Computed values

GaNSc2Y (#123)
functional: DFT-r2SCAN
unit-cell volume (5 atoms): 91.24 Å³

Ga3Lu3Mo2O12 (#230)
functional: r2SCAN+U
unit-cell volume: 1910 Å³
number of formula units Z: 8
volume per atom: 11.94 Å³

Pd5Se2Sn (#139)
functional: HSE06+D3(BJ)
unit-cell volume (Z = 2): 266.0 Å³

BiSeTeTl (#12)
functional: DFT-PBE
unit-cell volume: 530.9 Å³
number of formula units Z: 4

CdHgTe3Zn (#156)
functional: DFT-PBEsol
unit-cell volume (6 atoms): 193.7 Å³

lonsdaleite Ge
functional: DFT-PBEsol
unit-cell volume: 91.16 Å³
number of atoms in the cell: 4
volume per atom: 22.79 Å³

AuInSiTe4 (#82)
functional: DFT-r2SCAN
unit-cell volume: 447.4 Å³
number of atoms in the cell: 14

Cu2GeHgS2Se2 (#5)
functional: DFT-r2SCAN
unit-cell volume (Z = 2): 343.8 Å³

Cd6Zn2SSe7 (P3m1)
functional: DFT-r2SCAN
unit-cell volume: 429.6 Å³
number of formula units Z: 1

Cd3Se4Zn (#215)
functional: PBEsol+D3(BJ)
unit-cell volume: 205.3 Å³
number of formula units Z: 1
volume per atom: 25.66 Å³

Al2Ca3O12Si3 (#230)
functional: vdW-DF2
unit-cell volume: 1758 Å³
number of atoms in the cell: 160

Au2Cs2Hg (#8)
functional: optB86b-vdW
unit-cell volume: 390.2 Å³
number of atoms in the cell: 10

Mo3NiRh2 (#187)
functional: PET-OMat-S (machine-learned potential)
unit-cell volume: 86.27 Å³
number of formula units Z: 1

As2Te2S (C2/m)
functional: rev-vdW-DF2
unit-cell volume: 518.9 Å³
number of formula units Z: 4
volume per atom: 25.95 Å³

Ag2Se (#12)
functional: DFT-r2SCAN
unit-cell volume: 1237 Å³
number of formula units Z: 16

Cs3H3K2NaP3 (#146)
functional: DFT-PBEsol
unit-cell volume (hexagonal axes): 1038 Å³
number of atoms in the cell: 36

cristobalite-type BAsO4 (I-4)
functional: r2SCAN+rVV10
unit-cell volume (Z = 2): 134.0 Å³
volume per atom: 11.17 Å³

K3PS4 (I-43m)
functional: PET-MAD-S 1.6+D3(BJ) (machine-learned potential)
unit-cell volume: 426.0 Å³
number of atoms in the cell: 16

NiRh6Ga5 (Immm)
functional: DFT-r2SCAN
unit-cell volume (24 atoms): 319.9 Å³

AlC2LiN4 (#51)
functional: DFT-r2SCAN
unit-cell volume: 157.1 Å³
number of formula units Z: 2

CoMnSn2 (#10)
functional: MACE-MPA-0 (machine-learned potential)
unit-cell volume (Z = 3): 217.0 Å³

AlCCrMn2 (#123)
functional: DFT-r2SCAN
unit-cell volume (Z = 1): 60.35 Å³

SrZn5 (P6/mmm)
functional: rev-vdW-DF2
unit-cell volume (6 atoms): 112.3 Å³

Au3Hf2Pd (#99)
functional: optPBE-vdW
unit-cell volume (Z = 1): 110.4 Å³

LuO6Ti2Y (#123)
functional: SevenNet-0 (machine-learned potential)
unit-cell volume (10 atoms): 117.0 Å³
volume per atom: 11.70 Å³

InRbSe2 (#166)
functional: DFT-PBEsol
unit-cell volume (hexagonal axes, Z = 3): 339.3 Å³

TaNiSi (R-3m)
functional: r2SCAN+rVV10
unit-cell volume (hexagonal axes, Z = 6): 268.3 Å³

HgP4Sn2Zn (#82)
functional: DFT-r2SCAN
unit-cell volume: 383.5 Å³
number of formula units Z: 2

MgTe4Y2 (#166)
functional: PET-MAD-S 1.6+D3(BJ) (machine-learned potential)
unit-cell volume (hexagonal axes): 671.9 Å³
number of atoms in the cell: 21

LaSc2Au4Al (R-3m)
functional: DFT-r2SCAN
unit-cell volume (hexagonal axes): 508.3 Å³
number of atoms in the cell: 24

AlGa2InS6 (#8)
functional: MACE-MPA-0 (machine-learned potential)
unit-cell volume: 414.4 Å³
number of formula units Z: 2
volume per atom: 20.72 Å³

B2C2Ca (#140)
functional: DFT-HSE06
unit-cell volume (Z = 4): 211.2 Å³
volume per atom: 10.56 Å³